HfVCo4 (F-43m) | DFT (r2SCAN) | hull distance: 79 meV/atom | cohesive energy of the solid: 5.12 eV atom⁻¹ | electronic DOS g(EF): 0.85 per eV per atom | γ_bare: 12.00 mJ/(mol K²) | theoretical density: 10.01 g cm⁻³ | ΔHf (incl. SOC): -0.137 eV atom⁻¹
AgOF (P-1) | DFT (r2SCAN) | vibrational entropy at 50 K: 21.9 J/(mol K) | vibrational entropy at 100 K: 49.5 J/(mol K) | vibrational entropy at 200 K: 89.1 J/(mol K) | vibrational entropy at 298 K: 115.5 J/(mol K) | vibrational entropy at 600 K: 164.1 J/(mol K) | vibrational entropy at 1000 K: 201.0 J/(mol K)
SrLaNiO4(100) surface (I4mm), 3.8 Å film | PBEsol+DMFT | γ: 60.893 mJ/(mol K²)
Y2FeSn6 (Cmmm) | DFT (r2SCAN) | hull distance: 47 meV/atom | cohesive energy of the solid: 3.99 eV atom⁻¹ | electronic DOS g(EF): 0.39 per eV per atom | γ_bare: 8.19 mJ/(mol K²) | theoretical density: 7.03 g cm⁻³ | ΔHf (incl. SOC): -0.380 eV atom⁻¹
CoNiRu6 (Cmmm), on the lattice of CoNiCu6 | PBEsol+DMFT | γ: 52.880 mJ/(mol K²)
La2YMg5 (I4/mmm) | DFT (r2SCAN) | hull distance: 46 meV/atom | cohesive energy of the solid: 2.66 eV atom⁻¹ | electronic DOS g(EF): 0.84 per eV per atom | γ_bare: 15.76 mJ/(mol K²) | theoretical density: 3.62 g cm⁻³
Sc2Ti2CBi2(001) surface (I4/mmm), 14.9 Å film | PBEsol+DMFT | γ: 11.137 mJ/(mol K²)
Co5In2Ni (R3m), -1% biaxial strain in the (10-10) plane | PBEsol+DMFT | γ: 144.40 mJ/(mol K²)
AgAu3Sn (Cmcm) | DFT (r2SCAN) | hull distance: 60 meV/atom | cohesive energy of the solid: 3.31 eV atom⁻¹ | electronic DOS g(EF): 0.27 per eV per atom | γ_bare: 3.20 mJ/(mol K²) | theoretical density: 14.29 g cm⁻³ | ΔHf (incl. SOC): -0.022 eV atom⁻¹
Al2SiTe (I-42d) | r²SCAN, harmonic, at constant volume | r²SCAN-calculated harmonic lattice heat capacity Cv at 298 K: 88.0 J/(mol K)
TiPS (P4/nmm), on the lattice of ZrPS | PBEsol+DMFT | γ: 4.356 mJ/(mol K²)
NH4(HF)3F (R3c) | r²SCAN+rVV10 | molar heat capacity at constant volume at 50 K: 43 J/(mol K) | molar heat capacity at constant volume at 100 K: 79 J/(mol K) | molar heat capacity at constant volume at 200 K: 121 J/(mol K) | molar heat capacity at constant volume at 298 K: 145 J/(mol K) | molar heat capacity at constant volume at 600 K: 194 J/(mol K) | molar heat capacity at constant volume at 1000 K: 232 J/(mol K)
La2ZrPd9 (P4/mmm) | DFT (r2SCAN) | hull distance: 4 meV/atom | cohesive energy of the solid: 5.03 eV atom⁻¹ | electronic DOS g(EF): 0.22 per eV per atom | γ_bare: 6.2 mJ/(mol K²) | theoretical density: 10.4 g cm⁻³
SnZrMoS6 (P3m1) | PBEsol+DMFT | γ: 9.270 mJ/(mol K²)
AuZnSb (F-43m) | DFT (r2SCAN) | hull distance: 79 meV/atom | cohesive energy of the solid: 2.56 eV atom⁻¹ | electronic DOS g(EF): 0.24 per eV per atom | γ_bare: 1.71 mJ/(mol K²) | theoretical density: 9.80 g cm⁻³ | ΔHf (incl. SOC): -0.093 eV atom⁻¹
4H-BaRhO3 (P63/mmc) | DFT (r2SCAN) | hull distance: 15 meV/atom | cohesive energy of the solid: 5.05 eV atom⁻¹ | electronic DOS g(EF): 0.49 per eV per atom | γ_bare: 5.75 mJ/(mol K²) | theoretical density: 6.95 g cm⁻³
Ce2PrSmN4 (P2/m) | DFT (r2SCAN) | hull distance: 3 meV/atom | electronic DOS g(EF): 0.51 per eV per atom | γ_bare: 9.60 mJ/(mol K²) | theoretical density: 7.87 g cm⁻³ | μ_tot (excl. Pr 4f and Sm 4f moments): 0.00 μB per formula unit
Cr5Ir (P4/mmm), -2% biaxial strain in the (100) plane | PBEsol+DMFT | γ: 28.038 mJ/(mol K²)
YNb2B6 (P6/mmm) | DFT (r2SCAN) | hull distance: 47 meV/atom | cohesive energy of the solid: 6.75 eV atom⁻¹ | electronic DOS g(EF): 0.23 per eV per atom | γ_bare: 4.95 mJ/(mol K²) | theoretical density: 6.26 g cm⁻³
Ca3Ga4Ge2 (P-62m) | DFT (r2SCAN) | hull distance: 76 meV/atom | cohesive energy of the solid: 3.36 eV atom⁻¹ | electronic DOS g(EF): 0.36 per eV per atom | γ_bare: 7.56 mJ/(mol K²) | theoretical density: 4.73 g cm⁻³
CuPbOS (P4/nmm) | PBEsol+DMFT | γ: 5.396 mJ/(mol K²)
Fe3Sn2Ge (P6/mmm) | DFT (r2SCAN) | hull distance: 117 meV/atom | cohesive energy of the solid: 4.00 eV atom⁻¹ | electronic DOS g(EF): 0.45 per eV per atom | γ_bare: 6.30 mJ/(mol K²) | theoretical density: 7.63 g cm⁻³ | ΔHf (incl. SOC): 0.067 eV atom⁻¹
HfMn2Al10 (Cmcm) | DFT (r2SCAN) | hull distance: 60 meV/atom | cohesive energy of the solid: 3.97 eV atom⁻¹ | electronic DOS g(EF): 0.48 per eV per atom | γ_bare: 14.6 mJ/(mol K²) | theoretical density: 4.65 g cm⁻³ | ΔHf (incl. SOC): -0.217 eV atom⁻¹
silver tin diselenide (AgSnSe2) (R-3m) | r²SCAN+rVV10, quasi-harmonic to first order, at constant pressure, with the electrons' part, if any | heat capacity at constant pressure at room temperature (r2SCAN): 102.0 J/(mol K)